Calculated properties

orthorhombic BaSi₂, +0.8% biaxial strain in the (010) plane
functional: DFT (PBEsol)
energy difference ΔE with respect to the unstrained lattice: 0.692 meV/atom
average of the two in-plane principal stresses (tension taken as positive): 0.491 GPa

MnFe3Si4 in R3, -0.8% biaxial strain in the (0001) plane
functional: DFT (PBEsol)
remark: doubtful
energy difference ΔE with respect to the unstrained lattice: 2.362 meV/atom

Ruddlesden-Popper Ba₂ZrO₄ in I4/mmm, #139, +4.5% shear strain between [110] and [001]
functional: DFT (r2SCAN)
energy difference ΔE with respect to the unstrained lattice: 4.890 meV/atom
τ: 2.064 GPa

tetragonal Zr₃GeO₈ in I4̄2m, #121, +2.25% shear strain between [001] and [110]
functional: DFT (r2SCAN)
energy difference ΔE with respect to the unstrained lattice: 0.498 meV/atom
τ: 0.657 GPa

half-Heusler TiPtGe in F-43m, +3% biaxial strain in the (110) plane
functional: DFT (PBEsol)
energy difference ΔE with respect to the unstrained lattice: 24.80 meV/atom
average of the two in-plane principal stresses (tension taken as positive): 7.296 GPa

α-PtO₂ in P6₃mc, #186, -1% biaxial strain in the (0001) plane
functional: DFT (LDA)
energy difference ΔE with respect to the unstrained lattice: 3.282 meV/atom
average of the two in-plane principal stresses (tension taken as positive): -4.856 GPa

wurtzite BeO in P6₃mc, #186, +2% biaxial strain in the (10-10) plane, other dimensions held
functional: r2SCAN+D3(BJ)
energy difference ΔE with respect to the unstrained lattice: 8.646 meV/atom
average of the two in-plane principal stresses (tension taken as positive): 10.46 GPa

rock-salt SrS in Fm-3m, +1.6% uniaxial strain along [111]
functional: DFT (r2SCAN)
energy difference ΔE with respect to the unstrained lattice: 1.476 meV/atom
uniaxial normal stress (compression negative): 1.153 GPa

cubic antiperovskite Sr₃NSb, -1% biaxial strain in the (001) plane
functional: SevenNet-l3i5 (machine-learned potential)
energy difference ΔE with respect to the unstrained lattice: 1.756 meV/atom
average of the two in-plane principal stresses (tension taken as positive): -1.006 GPa

trigonal rubidium silver rhodium hydride (Rb₂AgRhH₆) in P3̄m1, #164, -4.5% biaxial strain in the (0001) plane
functional: PET-MAD-S 1.6 (machine-learned potential)
energy difference ΔE with respect to the unstrained lattice: 11.46 meV/atom
average of the two in-plane principal stresses (tension taken as positive): -2.733 GPa

tetragonal intermetallic Ti₄NiAg in P4/mmm, #123, +2% biaxial strain in the (110) plane
functional: PET-OMat-S (machine-learned potential)
energy difference ΔE with respect to the unstrained lattice: 6.362 meV/atom
average of the two in-plane principal stresses (tension taken as positive): 2.793 GPa

trigonal lithium titanium fluoride (Li₂TiF₆) in P3̄1m, #162, +2.25% shear strain between [0001] and [1-100]
functional: DFT (r2SCAN)
energy difference ΔE with respect to the unstrained lattice: 0.801 meV/atom
τ: 1.135 GPa

hexagonal NaBrF₂ in P6₃/mmc, #194, -1.5% uniaxial strain along [0001], other dimensions held
functional: DFT (LDA)
energy difference ΔE with respect to the unstrained lattice: 1.017 meV/atom
uniaxial normal stress (compression negative): -1.342 GPa

tetragonal intermetallic CaZrIr₂ in P4/mmm, #123, -4.5% biaxial strain in the (001) plane
functional: SOGGA
energy difference ΔE with respect to the unstrained lattice: 57.22 meV/atom
average of the two in-plane principal stresses (tension taken as positive): -10.99 GPa

SrMgSi in Pnma, -1% uniaxial strain along [100]
functional: DFT (r2SCAN)
energy difference ΔE with respect to the unstrained lattice: 0.822 meV/atom
uniaxial normal stress (compression negative): -1.004 GPa

tetragonal gallium selenide (Ga₂Se₃) in I4₁md, #109, +2.4% biaxial strain in the (001) plane, other dimensions held
functional: DFT (PBEsol)
energy difference ΔE with respect to the unstrained lattice: 7.131 meV/atom
average of the two in-plane principal stresses (tension taken as positive): 1.635 GPa

orthorhombic intermetallic Ru₄Cu in Immm, #71, -1.2% biaxial strain in the (001) plane
functional: PET-OMat-S (machine-learned potential)
energy difference ΔE with respect to the unstrained lattice: 6.084 meV/atom
average of the two in-plane principal stresses (tension taken as positive): -6.152 GPa

orthorhombic PbMg₂Se₂Te in Immm, #71, +0.75% uniaxial strain along [001]
functional: MACE-MPA-0 (machine-learned potential)
energy difference ΔE with respect to the unstrained lattice: 0.314 meV/atom
uniaxial normal stress (compression negative): 0.510 GPa

orthorhombic AlB₂PAs₂ in Imm2, #44, +3.6% uniaxial strain along [010], other dimensions held
functional: PET-OMat-S (machine-learned potential)
energy difference ΔE with respect to the unstrained lattice: 14.15 meV/atom
uniaxial normal stress (compression negative): 7.571 GPa

tetragonal lead tin selenide (PbSnSe₂) in P4/mmm, #123, -1.6% biaxial strain in the (001) plane
functional: DFT (r2SCAN)
energy difference ΔE with respect to the unstrained lattice: 6.718 meV/atom
average of the two in-plane principal stresses (tension taken as positive): -2.481 GPa

Si-III, -1.6% biaxial strain in the (001) plane
functional: SCAN
energy difference ΔE with respect to the unstrained lattice: 6.806 meV/atom
average of the two in-plane principal stresses (tension taken as positive): -3.756 GPa

Ag3Ru4 in R-3m, +1% biaxial strain in the (0001) plane
functional: PET-MAD-S 1.6 (machine-learned potential)
energy difference ΔE with respect to the unstrained lattice: 4.389 meV/atom
average of the two in-plane principal stresses (tension taken as positive): 4.534 GPa

2H-YCuO2 in P63/mmc, +0.8% biaxial strain in the (10-10) plane
functional: DFT (PBEsol)
energy difference ΔE with respect to the unstrained lattice: 1.420 meV/atom
average of the two in-plane principal stresses (tension taken as positive): 2.049 GPa

tetragonal hafnium iron nickel silicide (HfFeNiSi₂) in I4̄m2, #119, -2.4% uniaxial strain along [001], other dimensions held
functional: PET-OMat-S (machine-learned potential)
energy difference ΔE with respect to the unstrained lattice: 7.514 meV/atom
uniaxial normal stress (compression negative): -7.642 GPa